{"formula": "CeS3", "sg": "No. 63", "xc": "r2SCAN+rVV10", "density-of-states mass md* for holes [m₀]": 3.5, "hole effective density of states (Nv) at room temperature [cm^-3]": 1.6e+20, "splitting of the top two valence bands [eV]": 0.28}
{"formula": "FeS (iron(II) sulfide)", "sg": "No. 67", "xc": "r2SCAN+rVV10", "density-of-states mass md* for holes [m₀]": 3.4, "hole effective density of states (Nv) at room temperature [cm^-3]": 1.5e+20, "spacing between the uppermost valence band and the next one of like spin [eV]": 0.52}
{"formula": "C10H8Hg2N6S4", "sg": "No. 15", "xc": "r2SCAN+rVV10", "density-of-states mass md* for holes [m₀]": 5.2, "hole effective density of states (Nv) at room temperature [cm^-3]": 3e+20, "splitting of the top two valence bands [eV]": 0.00}
{"formula": "BaSn2O2(OH)2", "sg": "No. 11", "xc": "r2SCAN+rVV10", "density-of-states mass md* for holes [m₀]": 2.8, "hole effective density of states (Nv) at room temperature [cm^-3]": 1.2e+20, "splitting of the top two valence bands [eV]": 0.55}
{"formula": "MnTiS4", "sg": "No. 10", "xc": "r2SCAN+rVV10", "density-of-states mass md* for holes [m₀]": 0.65, "hole effective density of states (Nv) at room temperature [cm^-3]": 1.3e+19, "spacing between the uppermost valence band and the next one of like spin [eV]": 0.03}
{"formula": "PbTcO4F", "sg": "No. 12", "xc": "r2SCAN+rVV10", "density-of-states mass md* for holes [m₀]": 2.1, "hole effective density of states (Nv) at room temperature [cm^-3]": 7.7e+19, "splitting of the top two valence bands [eV]": 0.73}
{"formula": "YInI4", "sg": "No. 12", "xc": "r2SCAN+rVV10", "density-of-states mass md* for holes [m₀]": 0.82, "hole effective density of states (Nv) at room temperature [cm^-3]": 1.8e+19, "splitting of the top two valence bands [eV]": 1.16}
{"formula": "RhPoCl", "sg": "C2/m", "xc": "r2SCAN+rVV10", "density-of-states mass md* for holes [m₀]": 2.4, "hole effective density of states (Nv) at room temperature [cm^-3]": 9.1e+19, "splitting of the top two valence bands [eV]": 0.39}
{"formula": "SrH2Cl2", "sg": "No. 12", "xc": "r2SCAN+rVV10", "density-of-states mass md* for holes [m₀]": 4.9, "hole effective density of states (Nv) at room temperature [cm^-3]": 2.7e+20, "splitting of the top two valence bands [eV]": 0.22}
{"formula": "C20H32Ag2N6O6P2", "sg": "No. 2", "xc": "r2SCAN+rVV10", "density-of-states mass md* for holes [m₀]": 3.9, "hole effective density of states (Nv) at room temperature [cm^-3]": 2e+20, "splitting of the top two valence bands [eV]": 0.10}
{"formula": "LiHgO", "sg": "No. 12", "xc": "r2SCAN+rVV10", "density-of-states mass md* for holes [m₀]": 2.2, "hole effective density of states (Nv) at room temperature [cm^-3]": 8.3e+19, "splitting of the top two valence bands [eV]": 0.88}
{"formula": "alpha-titanium nitride bromide", "xc": "r2SCAN+rVV10", "density-of-states mass md* for holes [m₀]": 1.2, "hole effective density of states (Nv) at room temperature [cm^-3]": 3.1e+19, "splitting of the top two valence bands [eV]": 0.17}
{"formula": "RbLiSnO2", "sg": "No. 12", "xc": "r2SCAN+rVV10", "density-of-states mass md* for holes [m₀]": 3.3, "hole effective density of states (Nv) at room temperature [cm^-3]": 1.5e+20, "splitting of the top two valence bands [eV]": 0.12}
{"formula": "FeSn2(BO3)2", "sg": "No. 12", "xc": "r2SCAN+U+rVV10", "density-of-states mass md* for holes [m₀]": 13, "hole effective density of states (Nv) at room temperature [cm^-3]": 1.2e+21, "spacing between the uppermost valence band and the next one of like spin [eV]": 0.62}
{"formula": "IrWTe4", "sg": "No. 8", "xc": "r2SCAN+rVV10", "density-of-states mass md* for holes [m₀]": 1.6, "hole effective density of states (Nv) at room temperature [cm^-3]": 5.1e+19, "spacing between the uppermost valence band and the next one of like spin [eV]": 0.17}
{"formula": "BeBrF", "sg": "No. 14", "xc": "r2SCAN+rVV10", "density-of-states mass md* for holes [m₀]": 6.2, "hole effective density of states (Nv) at room temperature [cm^-3]": 3.9e+20, "splitting of the top two valence bands [eV]": 0.03}
{"formula": "NaHgAlCl4", "sg": "No. 11", "xc": "r2SCAN+rVV10", "density-of-states mass md* for holes [m₀]": 7.3, "hole effective density of states (Nv) at room temperature [cm^-3]": 4.9e+20, "splitting of the top two valence bands [eV]": 0.79}
{"formula": "Hg2AsCl", "sg": "No. 51", "xc": "r2SCAN+rVV10", "density-of-states mass md* for holes [m₀]": 0.63, "hole effective density of states (Nv) at room temperature [cm^-3]": 1.3e+19, "splitting of the top two valence bands [eV]": 0.22}
{"formula": "YInTe3", "sg": "No. 40", "xc": "r2SCAN+rVV10", "density-of-states mass md* for holes [m₀]": 0.55, "hole effective density of states (Nv) at room temperature [cm^-3]": 1e+19, "splitting of the top two valence bands [eV]": 0.10}